Simulation summary

ZnAu₃La₂Si₄ (space group No. 115) by r²SCAN -> imaginary part of the dielectric constant due to interband transitions at 0.5 eV 62, imaginary part of the dielectric constant due to interband transitions at 0.75 eV 47, imaginary part of the dielectric constant due to interband transitions at 1 eV 34, imaginary part of the dielectric constant due to interband transitions at 1.25 eV 22, imaginary part of the dielectric constant due to interband transitions at 1.5 eV 18, imaginary part of the dielectric constant due to interband transitions at 2 eV 20
V₂Rb₃Cl₂F₅ (space group No. 139) by r²SCAN+U -> effective mass of electrons 2.30 m0
Sn₄AgIr₃Ca₂ (space group No. 115) by r²SCAN -> atomic volume 22 Å^3/atom
Ga₇Pd₅Ca (space group No. 44) by r²SCAN -> zz component of the Ca electric-field-gradient tensor in its principal axis system -1.04 ×10²¹ V/m², (Vxx − Vyy)/Vzz at the Ca site 0.84, size of the Ca NMR quadrupolar coupling CQ 1.03 MHz, highest ν_NQR(Ca) 0.203 MHz
Ba₂P₂Se₆ (space group No. 14), vacancy on the phosphorus sublattice (VP) by r²SCAN+rVV10 with HSE06 band edges -> zero-phonon line (ZPL) for hole capture at q = -1 1.58 eV, relaxation energy for hole capture in charge state -1 0.70 eV, PL peak position for radiative hole capture by the -1 charge state 0.89 eV, emission FWHM at room temperature for hole capture in charge state -1 0.45 eV
SiP2S6 (space group R3) by r²SCAN+rVV10 shifted to the HSE06 gap -> ordinary-ray index of refraction at a wavelength of 589 nm 2.95, refractive index n in the crystallographic c direction at λ = 589 nm 2.40
CdLiRbSe₂ (space group No. 119) by r²SCAN -> directional harmonic mean hole mass ⟨1/mh*⟩⁻¹ 0.636 m0, polycrystalline shear modulus in the Voigt-Reuss-Hill approximation 13.25 GPa, Hill Young's modulus EH 33.70 GPa, elastic stiffness coefficient c11 57.86 GPa, elastic stiffness coefficient c12 8.68 GPa
Al₂Ti₅ (space group No. 12) by r²SCAN -> density of states at the Fermi energy 0.69 per eV per atom